ordered CdSe₀.₅Te₀.₅ (#156)
functional: GGA-PBEsol
unit cell volume: 123.5 Å³
number of atoms in the cell: 4
volume per atom: 30.88 Å³

MgRuGa (I4mm)
functional: SevenNet-0 (machine-learned potential)
unit cell volume (Z = 2): 96.94 Å³

ZrAg5 (P4/mmm)
functional: r²SCAN
unit cell volume (6 atoms): 108.5 Å³

Y₂Hf₂ZrTi₃ (#42)
functional: GGA-PBE
unit cell volume: 733.1 Å³
number of formula units Z: 4
volume per atom: 22.91 Å³

Ru₃AlSb₄ (#6)
functional: r2SCAN+rVV10
unit cell volume: 154.5 Å³
number of formula units Z: 1
volume per atom: 19.31 Å³

IrRuSi₂ (#31)
functional: PET-OMat-S (machine-learned potential)
unit cell volume (8 atoms): 111.0 Å³

Zr₂Hf₂Ge₃ (#12)
functional: PET-OMAD-S (machine-learned potential)
unit cell volume (14 atoms): 292.7 Å³

Be₆S₅O (#157)
functional: SevenNet-l3i5 (machine-learned potential)
unit cell volume (Z = 1): 158.1 Å³
volume per atom: 13.17 Å³

SnGe₂ (#141)
functional: r²SCAN
unit cell volume (12 atoms): 321.7 Å³

Sr₂CuZn (#160)
functional: r²SCAN
unit cell volume (hexagonal axes, Z = 3): 393.7 Å³
volume per atom: 32.81 Å³

Ca4Po3S (Pm-3m)
functional: GGA-PBEsol
unit cell volume: 248.3 Å³
number of atoms in the cell: 8

W₂MoCo₃ (#25)
functional: HISS
unit cell volume (Z = 1): 76.27 Å³

HgCu₇ (#225)
functional: GGA-PBEsol
unit cell volume (Z = 4): 401.7 Å³
volume per atom: 12.55 Å³

(NH4)6Tl3Mg8RuF27 (P1)
functional: HSE
unit cell volume: 618.9 Å³
number of formula units Z: 1

LiRhIn2 (Fm-3m)
functional: PET-MAD-S 1.6 (machine-learned potential)
unit cell volume (Z = 4): 269.3 Å³

LiAg₂Ge (#225)
functional: GGA-PBE
unit cell volume (Z = 4): 265.9 Å³

PbRuN₂ (#160)
functional: rev-vdW-DF2
unit cell volume (hexagonal axes): 189.9 Å³
number of formula units Z: 3

CsMnO2 (Fd-3m)
functional: DFT-LDA
unit cell volume (Z = 8): 596.1 Å³

TiSi₄TaC₆ (#156)
functional: N12
unit cell volume (Z = 1): 132.5 Å³

Ta2O3(SeO4)2 (R-3m)
functional: r2SCAN+rVV10
unit cell volume (hexagonal axes, 45 atoms): 638.1 Å³

Hg₂V₃Cl₈ (#12)
functional: r2SCAN+U+rVV10
unit cell volume (26 atoms): 721.8 Å³

Mn2TiO5 (Cmc21)
functional: r2SCAN+U
unit cell volume: 366.7 Å³
number of formula units Z: 4

Cs2YbBrCl3 (Immm)
functional: HSE
unit cell volume: 526.6 Å³
number of atoms in the cell: 14

Au₂ZnGa₃ (#224)
functional: HSE
unit cell volume (12 atoms): 225.9 Å³

ThCr2Si2-type SrRh₂As₂
functional: r²SCAN
unit cell volume: 199.5 Å³
number of formula units Z: 2

Na2TaNbO6 (P4/m)
functional: GGA-PBE
unit cell volume: 122.4 Å³
number of formula units Z: 1
volume per atom: 12.24 Å³

Pb4(BO3)2(SO4) (P21/c)
functional: revPBE+D3
remark: D3 may have made this false
unit cell volume (Z = 4): 1048 Å³

rock-salt gallium telluride
functional: MACE-MPA-0 (machine-learned potential)
unit cell volume: 207.6 Å³
number of atoms in the cell: 8

C15 LuFe2 (Fd-3m)
functional: r²SCAN
unit cell volume (Z = 8): 379.4 Å³

NbW₃ (#71)
functional: HSE
unit cell volume (Z = 4): 259.4 Å³

Ru₂CoAl₃ (#123)
functional: HSE
unit cell volume: 75.27 Å³
number of atoms in the cell: 6

NaPbI₃ (#221)
functional: GGA-PBEsol
unit cell volume: 238.3 Å³
number of formula units Z: 1